* AlVO$_{4}$ (F$\bar{4}$3m): LDA lowest ω$_{opt}$(Γ) (< 0 if imaginary) -46.61 1/cm
* Ca$_{2}$BO$_{3}$F (R$\bar{3}$c): PBEsol lowest ω$_{opt}$(Γ) (< 0 if imaginary) 22.05 1/cm
* Sc$_{4}$PdAg (Cmmm): HSE06 lowest ω$_{opt}$(Γ) (< 0 if imaginary) 48.14 1/cm
* SrAg$_{5}$ (F$\bar{4}$3m): HSE06 lowest ω$_{opt}$(Γ) (< 0 if imaginary) 48.15 1/cm
* In$_{2}$Ga$_{3}$As$_{4}$Sb (R3m), (0001) plane strained biaxially by -1%: r2SCAN lowest ω$_{opt}$(Γ) (< 0 if imaginary) 29.24 1/cm
* Ga5PAs3Sb (R3m): r2SCAN lowest ω$_{opt}$(Γ) (< 0 if imaginary) 40.62 1/cm, mean phonon thermal conductivity κ$_{ph}$ at a temperature of 300 K 22.92 W/m-K, κ$_{L}$ perpendicular to c at 300 K 26.53 W/m-K, orientation-averaged phonon thermal conductivity at 300 K for isotopically pure material 23.44 W/m-K
* TiSi$_{3}$C$_{4}$ (Cm): PET-OMat-S+D3(BJ) (machine-learned potential) lowest ω$_{opt}$(Γ) (< 0 if imaginary) 201.9 1/cm
* MgSO$_{4}$ (I$\bar{4}$): HSE06 lowest ω$_{opt}$(Γ) (< 0 if imaginary) 77.70 1/cm
* Sc$_{2}$TeSe$_{3}$ (P1), (010)-plane biaxial strain: -4.5%, cell clamped out of plane: PBEsol lowest ω$_{opt}$(Γ) (< 0 if imaginary) 43.41 1/cm
* Mg3TaN3 (Cmcm), -2% biaxial strain in the (100) plane: PBEsol lowest ω$_{opt}$(Γ) (< 0 if imaginary) -25.50 1/cm
* PdZn$_{2}$ (P$\bar{3}$m1): PET-OMat-S (machine-learned potential) lowest ω$_{opt}$(Γ) (< 0 if imaginary) 81.39 1/cm
* Ge5SSe3Te (R3m), +1% biaxial strain in the (0001) plane, other dimensions held: PET-OMAD-S (machine-learned potential) lowest ω$_{opt}$(Γ) (< 0 if imaginary) 40.23 1/cm